First-principles data

## ThSi2-type yttrium disilicide
DFT (r2SCAN) results
cell volume: 230.3 Å³
number of formula units Z: 4
volume per atom: 19.19 Å³

## Er2Ni12Ge7 (P-6)
DFT (r2SCAN) results
cell volume (21 atoms): 280.6 Å³

## Ag3O12Ta4 (Im-3)
DFT (r2SCAN) results
cell volume (38 atoms): 471.2 Å³

## Ag8Cu2Mn (C2/m)
PET-OMat-S (machine-learned potential) results
cell volume (Z = 2): 363.0 Å³

## sylvanite AgAuTe4
RPBE results
cell volume (12 atoms): 384.8 Å³
volume per atom: 32.07 Å³

## SrSbF5 (Pbcm)
r2SCAN+rVV10 results
cell volume: 422.5 Å³
number of atoms in the cell: 28

## Mg3ZnSi2O8 (Cm)
DFT (PBEsol) results
cell volume: 246.4 Å³
number of formula units Z: 2
volume per atom: 8.799 Å³

## BaNi4Sb2 (R-3m)
DFT (r2SCAN) results
cell volume (hexagonal axes): 397.7 Å³
number of atoms in the cell: 21

## Ir6Sc5Y (Cmmm)
DFT (r2SCAN) results
cell volume: 411.4 Å³
number of atoms in the cell: 24

## AlInN2 (R-3m)
DFT (r2SCAN) results
cell volume (hexagonal axes): 125.3 Å³
number of formula units Z: 3

## Ge3O8Si (P1)
PET-OMat-S (machine-learned potential) results
cell volume: 199.0 Å³
number of formula units Z: 1

## Cd8S2Se3Te3 (Pm)
Stillinger-Weber (force field) results
cell volume: 466.4 Å³
number of formula units Z: 1
volume per atom: 29.15 Å³

## Au3V (P6_3/mmc)
DFT (r2SCAN) results
remark: not the ground state
cell volume (Z = 2): 136.7 Å³
volume per atom: 17.09 Å³

## Ag4LaSi2 (Cmmm)
DFT (r2SCAN) results
cell volume: 267.4 Å³
number of atoms in the cell: 14

## GaSbAs2 (R3m)
DFT (PBEsol) results
cell volume (hexagonal axes): 311.5 Å³
number of formula units Z: 3

## Ca7Ni12O32V (P1)
r2SCAN+U results
cell volume (Z = 1): 572.0 Å³

## SbSc3Se2 (C2/c)
DFT (r2SCAN) results
cell volume: 529.4 Å³
number of formula units Z: 4
volume per atom: 22.06 Å³

## LaCuOTe (P4/nmm)
DFT (r2SCAN) results
cell volume: 163.7 Å³
number of atoms in the cell: 8

## Cu2O3 (Fdd2)
CHGNet 0.3.0 (machine-learned potential) results
cell volume (Z = 8): 415.9 Å³

## SrCu2Sb2 (P4/nmm)
DFT (r2SCAN) results
cell volume (Z = 2): 224.7 Å³
volume per atom: 22.47 Å³

## BiO5Ru2 (P4/mmm)
r2SCAN+rVV10 results
cell volume: 96.00 Å³
number of formula units Z: 1
volume per atom: 12.00 Å³

## HfNbO4 (I4_1/a)
DFT (r2SCAN) results
cell volume (24 atoms): 263.7 Å³

## Co2Si3 (P-3m1)
GAM results
cell volume (Z = 1): 56.70 Å³

## LiY3Pd2Cd2 (R-3m)
revPBE results
cell volume (hexagonal axes): 587.2 Å³
number of atoms in the cell: 24
volume per atom: 24.46 Å³

## CNNbTa (P4/mmm)
DFT (PBEsol) results
cell volume (4 atoms): 42.85 Å³

## GaHgSbTe (R3m)
HSE06+D3 results
cell volume (hexagonal axes): 363.6 Å³
number of atoms in the cell: 12

## MnNi7 (P-6m2)
DFT (PBEsol) results
cell volume (Z = 1): 84.97 Å³

## BaSr2O3 (P-3m1)
DFT (r2SCAN) results
cell volume (6 atoms): 110.9 Å³

## yttrium trichloride (YCl3) (C2/m)
rev-vdW-DF2 results
cell volume (Z = 4): 481.9 Å³

## NaAuSe (Cmcm)
BEEF-vdW results
cell volume: 320.2 Å³
number of atoms in the cell: 12

## theta-Al2Cu (I4/mcm)
DFT (PBE) results
cell volume: 179.9 Å³
number of atoms in the cell: 12

## Al2N4W (R-3)
DFT (r2SCAN) results
cell volume (hexagonal axes): 1639 Å³
number of atoms in the cell: 126